DFT results

compound	symmetry	method	result
Zn8Ag3Sc	P3m1	r²SCAN	plasma frequency 3.91 eV; rms Fermi velocity 5.01 ×10⁵ m/s; resistivity times mean free path 17.3 ×10⁻¹⁶ Ω m²; lowest plasma frequency 3.48 eV; highest plasma frequency 4.65 eV; resistivity times mean free path along best axis 13.2 ×10⁻¹⁶ Ω m²
InNi3As	Pbcm	r²SCAN	plasma frequency 3.28 eV; rms Fermi velocity 3.48 ×10⁵ m/s; resistivity times mean free path 17.5 ×10⁻¹⁶ Ω m²; lowest plasma frequency 2.42 eV; highest plasma frequency 3.92 eV; resistivity times mean free path along best axis 13.0 ×10⁻¹⁶ Ω m²
SrNi2Si2N	I4/mmm	r²SCAN	plasma frequency 3.93 eV; rms Fermi velocity 5.11 ×10⁵ m/s; resistivity times mean free path 17.4 ×10⁻¹⁶ Ω m²; lowest plasma frequency 2.72 eV; highest plasma frequency 4.41 eV; resistivity times mean free path along best axis 14.2 ×10⁻¹⁶ Ω m²
Li4MgPt2In	P-4m2	r²SCAN	plasma frequency 5.59 eV; rms Fermi velocity 7.73 ×10⁵ m/s; resistivity times mean free path 12.9 ×10⁻¹⁶ Ω m²; lowest plasma frequency 4.92 eV; highest plasma frequency 5.90 eV; resistivity times mean free path along best axis 11.6 ×10⁻¹⁶ Ω m²
Cu2YSi2	P4/nmm	r²SCAN	plasma frequency 4.62 eV; rms Fermi velocity 6.34 ×10⁵ m/s; resistivity times mean free path 15.4 ×10⁻¹⁶ Ω m²; lowest plasma frequency 4.17 eV; highest plasma frequency 4.82 eV; resistivity times mean free path along best axis 14.3 ×10⁻¹⁶ Ω m²
MgSc8C5	C2/m	r²SCAN	plasma frequency 1.32 eV; rms Fermi velocity 1.63 ×10⁵ m/s; resistivity times mean free path 57.6 ×10⁻¹⁶ Ω m²; lowest plasma frequency 0.78 eV; highest plasma frequency 1.76 eV; resistivity times mean free path along best axis 37.2 ×10⁻¹⁶ Ω m²
Ni3Te4Se2	C2/m	r²SCAN	plasma frequency 3.72 eV; rms Fermi velocity 4.62 ×10⁵ m/s; resistivity times mean free path 17.4 ×10⁻¹⁶ Ω m²; lowest plasma frequency 3.09 eV; highest plasma frequency 4.19 eV; resistivity times mean free path along best axis 14.1 ×10⁻¹⁶ Ω m²
RhZr	Pm-3m	r²SCAN	plasma frequency 6.97 eV; rms Fermi velocity 5.97 ×10⁵ m/s; resistivity times mean free path 6.19 ×10⁻¹⁶ Ω m²
RhCaGe2	Immm	r²SCAN	plasma frequency 3.24 eV; rms Fermi velocity 3.92 ×10⁵ m/s; resistivity times mean free path 20.3 ×10⁻¹⁶ Ω m²; lowest plasma frequency 2.18 eV; highest plasma frequency 4.28 eV; resistivity times mean free path along best axis 13.7 ×10⁻¹⁶ Ω m²
Zn3Mn4Sc2C3	C2/c	r²SCAN	plasma frequency 1.55 eV; rms Fermi velocity 1.34 ×10⁵ m/s; resistivity times mean free path 30.3 ×10⁻¹⁶ Ω m²; lowest plasma frequency 1.17 eV; highest plasma frequency 1.77 eV; resistivity times mean free path along best axis 23.7 ×10⁻¹⁶ Ω m²
Ga3AgCa3	C2/m	r²SCAN	plasma frequency 3.08 eV; rms Fermi velocity 3.56 ×10⁵ m/s; resistivity times mean free path 20.0 ×10⁻¹⁶ Ω m²; lowest plasma frequency 2.34 eV; highest plasma frequency 3.59 eV; resistivity times mean free path along best axis 15.1 ×10⁻¹⁶ Ω m²
NiSeS	P3m1	r2SCAN+rVV10	plasma frequency 4.02 eV; rms Fermi velocity 4.99 ×10⁵ m/s; resistivity times mean free path 16.0 ×10⁻¹⁶ Ω m²; lowest plasma frequency 4.01 eV; highest plasma frequency 4.04 eV; resistivity times mean free path along best axis 15.2 ×10⁻¹⁶ Ω m²
Pt2RhRuLa6	R3	r²SCAN	plasma frequency 2.29 eV; rms Fermi velocity 2.90 ×10⁵ m/s; resistivity times mean free path 29.3 ×10⁻¹⁶ Ω m²; lowest plasma frequency 2.29 eV; highest plasma frequency 2.30 eV; resistivity times mean free path along best axis 28.7 ×10⁻¹⁶ Ω m²
MoWVNb	F-43m	r²SCAN	plasma frequency 7.62 eV; rms Fermi velocity 6.96 ×10⁵ m/s; resistivity times mean free path 6.54 ×10⁻¹⁶ Ω m²
SnIn3Pd12	P4/mmm	r²SCAN	plasma frequency 4.22 eV; rms Fermi velocity 3.91 ×10⁵ m/s; resistivity times mean free path 12.7 ×10⁻¹⁶ Ω m²; lowest plasma frequency 3.89 eV; highest plasma frequency 4.38 eV; resistivity times mean free path along best axis 12.2 ×10⁻¹⁶ Ω m²
Ni3FeCa2As4	P-4m2	r²SCAN	plasma frequency 2.66 eV; rms Fermi velocity 3.02 ×10⁵ m/s; resistivity times mean free path 24.5 ×10⁻¹⁶ Ω m²; lowest plasma frequency 1.40 eV; highest plasma frequency 3.11 eV; resistivity times mean free path along best axis 19.8 ×10⁻¹⁶ Ω m²
Ni2Mg3Y2	C2/m	r²SCAN	plasma frequency 3.91 eV; rms Fermi velocity 4.45 ×10⁵ m/s; resistivity times mean free path 15.3 ×10⁻¹⁶ Ω m²; lowest plasma frequency 3.33 eV; highest plasma frequency 4.30 eV; resistivity times mean free path along best axis 13.0 ×10⁻¹⁶ Ω m²
Ni6MgSi4	P-6m2	r²SCAN	plasma frequency 3.92 eV; rms Fermi velocity 4.87 ×10⁵ m/s; resistivity times mean free path 17.0 ×10⁻¹⁶ Ω m²; lowest plasma frequency 3.66 eV; highest plasma frequency 4.41 eV; resistivity times mean free path along best axis 12.7 ×10⁻¹⁶ Ω m²
Sr2YS3	P-3m1	r²SCAN	plasma frequency 3.23 eV; rms Fermi velocity 6.50 ×10⁵ m/s; resistivity times mean free path 31.2 ×10⁻¹⁶ Ω m²; lowest plasma frequency 1.53 eV; highest plasma frequency 3.81 eV; resistivity times mean free path along best axis 22.5 ×10⁻¹⁶ Ω m²
Au2V3Ti3	R32	r²SCAN	plasma frequency 1.06 eV; rms Fermi velocity 1.40 ×10⁵ m/s; resistivity times mean free path 69.4 ×10⁻¹⁶ Ω m²; lowest plasma frequency 0.93 eV; highest plasma frequency 1.12 eV; resistivity times mean free path along best axis 64.8 ×10⁻¹⁶ Ω m²
CoSrPH	P4/nmm	r²SCAN	plasma frequency 3.42 eV; rms Fermi velocity 5.49 ×10⁵ m/s; resistivity times mean free path 23.2 ×10⁻¹⁶ Ω m²; lowest plasma frequency 0.34 eV; highest plasma frequency 4.18 eV; resistivity times mean free path along best axis 15.5 ×10⁻¹⁶ Ω m²
Ga4NiSm	Cmcm	r²SCAN	plasma frequency 4.64 eV; rms Fermi velocity 6.69 ×10⁵ m/s; resistivity times mean free path 16.6 ×10⁻¹⁶ Ω m²; lowest plasma frequency 3.50 eV; highest plasma frequency 5.31 eV; resistivity times mean free path along best axis 13.3 ×10⁻¹⁶ Ω m²
Zn5Sc	C2/m	r²SCAN	plasma frequency 5.92 eV; rms Fermi velocity 8.10 ×10⁵ m/s; resistivity times mean free path 11.9 ×10⁻¹⁶ Ω m²; lowest plasma frequency 5.28 eV; highest plasma frequency 6.83 eV; resistivity times mean free path along best axis 9.81 ×10⁻¹⁶ Ω m²
GdUIr2	P21/m	r²SCAN	plasma frequency 3.40 eV; rms Fermi velocity 3.79 ×10⁵ m/s; resistivity times mean free path 19.3 ×10⁻¹⁶ Ω m²; lowest plasma frequency 3.23 eV; highest plasma frequency 3.54 eV; resistivity times mean free path along best axis 18.4 ×10⁻¹⁶ Ω m²
VGe2	Fddd	r²SCAN	plasma frequency 3.37 eV; rms Fermi velocity 3.95 ×10⁵ m/s; resistivity times mean free path 18.9 ×10⁻¹⁶ Ω m²; lowest plasma frequency 3.15 eV; highest plasma frequency 3.61 eV; resistivity times mean free path along best axis 15.7 ×10⁻¹⁶ Ω m²
ZnPd2Si2	C2/m	r²SCAN	plasma frequency 5.54 eV; rms Fermi velocity 8.08 ×10⁵ m/s; resistivity times mean free path 13.3 ×10⁻¹⁶ Ω m²; lowest plasma frequency 4.92 eV; highest plasma frequency 6.53 eV; resistivity times mean free path along best axis 9.46 ×10⁻¹⁶ Ω m²
SnPd3Sc	Cmcm	r²SCAN	plasma frequency 4.69 eV; rms Fermi velocity 5.82 ×10⁵ m/s; resistivity times mean free path 13.7 ×10⁻¹⁶ Ω m²; lowest plasma frequency 3.19 eV; highest plasma frequency 5.37 eV; resistivity times mean free path along best axis 10.7 ×10⁻¹⁶ Ω m²
Hf2BBi	R-3m	r²SCAN	plasma frequency 4.98 eV; rms Fermi velocity 5.63 ×10⁵ m/s; resistivity times mean free path 12.4 ×10⁻¹⁶ Ω m²; lowest plasma frequency 3.37 eV; highest plasma frequency 5.62 eV; resistivity times mean free path along best axis 10.1 ×10⁻¹⁶ Ω m²
EuLiCs2I6	Fm-3m	r2SCAN+rVV10	plasma frequency 0.77 eV; rms Fermi velocity 1.21 ×10⁵ m/s; resistivity times mean free path 107 ×10⁻¹⁶ Ω m²; spin polarisation of current 86 %
MgCuSi	C2/m	r²SCAN	plasma frequency 5.57 eV; rms Fermi velocity 8.96 ×10⁵ m/s; resistivity times mean free path 14.7 ×10⁻¹⁶ Ω m²; lowest plasma frequency 4.92 eV; highest plasma frequency 5.93 eV; resistivity times mean free path along best axis 13.3 ×10⁻¹⁶ Ω m²
Hg2Ca3	P4/mbm	r²SCAN	plasma frequency 4.01 eV; rms Fermi velocity 5.23 ×10⁵ m/s; resistivity times mean free path 16.8 ×10⁻¹⁶ Ω m²; lowest plasma frequency 3.80 eV; highest plasma frequency 4.41 eV; resistivity times mean free path along best axis 14.7 ×10⁻¹⁶ Ω m²
ZrHf3	P6_3/mmc	r²SCAN	plasma frequency 4.04 eV; rms Fermi velocity 4.79 ×10⁵ m/s; resistivity times mean free path 15.0 ×10⁻¹⁶ Ω m²; lowest plasma frequency 3.91 eV; highest plasma frequency 4.30 eV; resistivity times mean free path along best axis 12.5 ×10⁻¹⁶ Ω m²